Simulation summary

trigonal LaMnSbO₆ (P312, No. 149)
functional: r2SCAN+U
isochoric specific heat at 298 K: 0.404 J/(g K)

monoclinic Gd₄B₄O₁₁F₂ (C2/c, No. 15)
functional: r2SCAN meta-GGA
isochoric specific heat at 298 K: 0.389 J/(g K)

rhombohedral KErS₂ (R3̄m, No. 166)
functional: r2SCAN+rVV10
isochoric specific heat at 298 K: 0.345 J/(g K)

Cd2SnGeP4 (I-4)
functional: r2SCAN meta-GGA
isochoric specific heat at 298 K: 0.332 J/(g K)

orthorhombic barium bromate (Fdd2, No. 43)
functional: r2SCAN meta-GGA
isochoric specific heat at 298 K: 0.445 J/(g K)

Sr6BiFe(BO3)6 (R-3)
functional: r2SCAN+U
isochoric specific heat at 298 K: 0.480 J/(g K)

rhombohedral Na₆Pb₃P₄S₁₆ (R3m, No. 160)
functional: r2SCAN meta-GGA
isochoric specific heat at 298 K: 0.460 J/(g K)

monoclinic NaGeSbO₅ (C2/c, No. 15)
functional: r2SCAN meta-GGA
isochoric specific heat at 298 K: 0.495 J/(g K)

BaAl2GeS6 (P1)
functional: r2SCAN meta-GGA
isochoric specific heat at 298 K: 0.474 J/(g K)

orthorhombic C₂H₅Li₂NO₆S (Pna2₁, No. 33)
functional: r2SCAN+rVV10
isochoric specific heat at 298 K: 1.09 J/(g K)

SrMnSeO6 (P312)
functional: r2SCAN+U
isochoric specific heat at 298 K: 0.501 J/(g K)

monoclinic magnesium tetrafluoroborate (C2/m, No. 12)
functional: r2SCAN+rVV10
isochoric specific heat at 298 K: 0.937 J/(g K)

orthorhombic uranyl hydroxide (Cmce, No. 64)
functional: r2SCAN+rVV10
isochoric specific heat at 298 K: 0.353 J/(g K)

orthorhombic Rb₂Hg₃Se₄ (Ibam, No. 72)
functional: r2SCAN+rVV10
isochoric specific heat at 298 K: 0.202 J/(g K)

Na2MoBr6 (R-3)
functional: r2SCAN+U+rVV10
isochoric specific heat at 298 K: 0.348 J/(g K)

monoclinic KHoBeF₆ (P2₁/m, No. 11)
functional: r2SCAN meta-GGA
isochoric specific heat at 298 K: 0.554 J/(g K)